| compound | symmetry | functional | remark | net magnetic moment [μB/formula unit] |
|---|---|---|---|---|
| Na3CrO8 | I-42m | r²SCAN | another spin order may be lower | 1.00 |
| LaHfCo | P4/nmm | r²SCAN | - | 0.00 |
| trigonal TaNbMoSi6 | P3112, trigonal | r²SCAN | - | 0.00 |
| monoclinic Y2Mn2C3 | C2/m, monoclinic | r²SCAN | - | 0.00 |